Na2BeSiO4 in P2_1/c, Li_Be center, defect formation energy minimized over growth conditions
functional: r2SCAN with HSE06 band edges
remark: further charges may be stable
energy of defect formation with the Fermi level at the gap centre: -0.06 eV

LiSi2N3 in Cmc2_1, V_N center, 4a site (0, 0.23, 0.57), most favorable growth conditions for the defect
functional: r2SCAN with HSE06 band edges
remark: further charges may be stable
energy of defect formation with the Fermi level at the gap centre: 2.19 eV

AgCuGa2Te2Se2 in C2, N_Se center, defect formation energy minimized over growth conditions
functional: r2SCAN+rVV10 with HSE06 band edges
energy of defect formation with the Fermi level at the gap centre: 2.00 eV

YScO3 in Ibca, Zr on Sc's site, site 8c at 0.46 0 0.25, in the growth that favours it most
functional: r2SCAN with HSE06 band edges
energy of defect formation with the Fermi level at the gap centre: -1.60 eV

Y(SeO3)F in P2_1/m, Cr_Y center, defect formation energy minimized over growth conditions
functional: r2SCAN with HSE06 band edges
energy of defect formation with the Fermi level at the gap centre: 1.30 eV

TiGeO4 in P21/c, Ge vacancy, in the growth that favours it most
functional: r2SCAN with HSE06 band edges
remark: further charges may be stable
energy of defect formation with the Fermi level at the gap centre: 3.92 eV

ordered Mg0.5Zn0.5Te in P-4m2, Zn_Mg center, defect formation energy minimized over growth conditions
functional: r2SCAN+rVV10 with HSE06 band edges
energy of defect formation with the Fermi level at the gap centre: -0.01 eV

hexagonal Li3P in P63/mmc, N on P's site, in the growth that favours it most
functional: r2SCAN with HSE06 band edges
energy of defect formation with the Fermi level at the gap centre: 0.66 eV

orthorhombic distrontium silicide in Pnma, Sr_i center, defect formation energy minimized over growth conditions
functional: r2SCAN with HSE06 band edges
energy of defect formation with the Fermi level at the gap centre: 1.89 eV

Ca3SbBO3 in P63/mmc, Te on Sb's site, in the growth that favours it most
functional: r2SCAN with HSE06 band edges
energy of defect formation with the Fermi level at the gap centre: 0.35 eV

HoTaO4 in C2/c, interstitial O, in the growth that favours it most
functional: r2SCAN with HSE06 band edges
energy of defect formation with the Fermi level at the gap centre: 2.52 eV

lutetium orthotantalate in I4_1/a, O_i center, defect formation energy minimized over growth conditions
functional: r2SCAN with HSE06 band edges
remark: further charges may be stable
energy of defect formation with the Fermi level at the gap centre: 1.70 eV

15R-SiC in R3m, interstitial C, in the growth that favours it most
functional: r2SCAN with HSE06 band edges
energy of defect formation with the Fermi level at the gap centre: 6.25 eV

rubidium silver selenide RbAgSe4 in P2_12_12_1, Sb_Se center, 4a site (0.14, 0.36, 0.82), most favorable growth conditions for the defect
functional: r2SCAN+rVV10 with HSE06 band edges
energy of defect formation with the Fermi level at the gap centre: 1.24 eV

La3YO6 in R-3, interstitial Y, in the growth that favours it most
functional: r2SCAN with HSE06 band edges
remark: further charges may be stable
energy of defect formation with the Fermi level at the gap centre: -1.52 eV

double perovskite Ba2CaTeO6, V_Ba center, defect formation energy minimized over growth conditions
functional: r2SCAN with HSE06 band edges
remark: further charges may be stable
energy of defect formation with the Fermi level at the gap centre: 0.23 eV

BaZnTe2O7 in Ama2, V_Ba center, defect formation energy minimized over growth conditions
functional: r2SCAN with HSE06 band edges
remark: further charges may be stable
energy of defect formation with the Fermi level at the gap centre: 3.10 eV

6H-zinc monosulfide, P_S center, 2b site at fractional coordinates 1/3, 2/3, 0.29, optimal growth conditions for forming this defect
functional: r2SCAN with HSE06 band edges
energy of defect formation with the Fermi level at the gap centre: 0.60 eV

copper indium zirconium selenide CuInZrSe3 in Cmcm, F_Se center, 8f site at (0, 0.37, 0.05), most favorable growth conditions for the defect
functional: r2SCAN with HSE06 band edges
energy of defect formation with the Fermi level at the gap centre: 1.02 eV

Bi2Se2S in Pnma, Pb_Bi center, 4c site at fractional coordinates (0.01, 0.25, 0.17), growth optimized for forming this defect
functional: r2SCAN+rVV10 with HSE06 band edges
energy of defect formation with the Fermi level at the gap centre: 0.18 eV

pyrite-type CdS2 in Pa-3, P_S center, defect formation energy minimized over growth conditions
functional: r2SCAN with HSE06 band edges
remark: further charges may be stable
energy of defect formation with the Fermi level at the gap centre: 1.69 eV

ordered Cd0.5Zn0.5Te in P-4m2, Cd_Zn center, defect formation energy minimized over growth conditions
functional: r2SCAN+rVV10 with HSE06 band edges
energy of defect formation with the Fermi level at the gap centre: -0.01 eV

strontium zinc oxide Sr2ZnO3 in Pnma, O_i center, defect formation energy minimized over growth conditions
functional: r2SCAN with HSE06 band edges
remark: further charges may be stable
energy of defect formation with the Fermi level at the gap centre: 1.90 eV

YZnAsO in P4/nmm, As_O center, defect formation energy minimized over growth conditions
functional: r2SCAN with HSE06 band edges
energy of defect formation with the Fermi level at the gap centre: 4.38 eV